Computed values

Formula, Space group, Method, Molar heat capacity at constant volume at 50 K [J/(mol K)], Molar heat capacity at constant volume at 100 K [J/(mol K)], Molar heat capacity at constant volume at 200 K [J/(mol K)], Molar heat capacity at constant volume at 298 K [J/(mol K)], Molar heat capacity at constant volume at 600 K [J/(mol K)], Molar heat capacity at constant volume at 1000 K [J/(mol K)]
GaSiTe, R-3m, r2SCAN+rVV10, 22.8, 42.9, 61.2, 67.8, 72.9, 74.1